Calculated properties

According to PBE+D3, Fe4O5 (space group Cmcm) (remark: D3 may have made this false) has a m_spin(Fe) of 3.41 Bohr magnetons and a m_spin(O) of 0.13 Bohr magnetons.
According to DFT (r2SCAN), AsOY2 (space group Pmmn, orthorhombic) has a CIE 1976 lightness of 58, a CIE 1976 a* coordinate of -5, a CIE 1976 b* coordinate of -1 and a C*ab of 5.